{"compound": "SnNbSe2", "space_group": "P63/mmc", "method": "r²SCAN", "mean imaginary part of the interband dielectric function from 800 to 2500 nm": 13}
{"compound": "Hf2ZrN4 (hafnium zirconium nitride)", "space_group": "C2/m, No. 12", "system": "temperature: 600, bands: hse06, carriers: electrons, doping: 19", "method": "perturbation theory (r²SCAN)", "electronic dielectric constant supplied to AMSET": 8.8}
{"compound": "Li-Pt-Al compound Li2PtAl", "space_group": "F-43m, No. 216", "method": "r²SCAN", "remark": "metallic, and in good metals electrons carry most of the heat", "electronic thermal conductivity LσT at 300 K (Wiedemann–Franz) [W/m-K]": 100, "Pugh ratio (K/G)": 2.26, "longitudinal sound velocity [km s⁻¹]": 4.49, "transverse elastic wave velocity vt [km s⁻¹]": 2.37, "Debye sound velocity vD [km s⁻¹]": 2.65, "T_Debye [K]": 331, "amorphous limit of the lattice thermal conductivity [W/m-K]": 0.90}
{"compound": "La2ZnRhO6 (lanthanum zinc rhodium oxide)", "space_group": "R-3, No. 148", "method": "r²SCAN", "principal component of the electric field gradient at the lanthanum site [×10²¹ V/m²]": 10.9, "EFG asymmetry parameter η at the La site": 0.28, "absolute value of the nuclear quadrupole coupling constant of lanthanum [MHz]": 54.5, "highest NQR transition frequency for La [MHz]": 11.6, "principal component of the electric field gradient at the zinc site [×10²¹ V/m²]": 1.46, "EFG asymmetry parameter η at the Zn site": 0.33}
{"compound": "Sr2Bi2O5 (strontium bismuth oxide)", "space_group": "P21/m, No. 11", "system": "self-trapped hole (STH)", "method": "r²SCAN", "self-trapping energy EST [eV]": 0.11, "energy level above the valence band maximum [eV]": 1.19, "lattice distortion energy [eV]": 1.08}
{"compound": "ordered ZnTe0.5Se0.5", "space_group": "P3m1, No. 156", "system": "Nd_{Zn}, under growth conditions most conducive to the defect, on the 1a site at (0, 0, 0)", "method": "r²SCAN+rVV10 with HSE06 band edges", "formation energy (charge +1, Fermi level at VBM) [eV]": 0.21, "formation energy (charge 0, Fermi level at VBM) [eV]": 1.69, "formation energy (charge -1, Fermi level at VBM) [eV]": 3.87}
{"compound": "Rb2ThPuSe4 (rubidium thorium plutonium selenide)", "space_group": "P2/m, No. 10", "method": "r²SCAN+rVV10", "principal component of the electric field gradient at the thorium site [×10²¹ V/m²]": -9.69, "EFG asymmetry parameter η at the Th site": 0.99, "absolute value of the nuclear quadrupole coupling constant of thorium [MHz]": 729, "highest NQR transition frequency for Th [MHz]": 193}
{"compound": "Mg3AuN (magnesium gold nitride)", "space_group": "Pm-3m, No. 221", "method": "r²SCAN", "atomic volume [Å³/atom]": 15.2}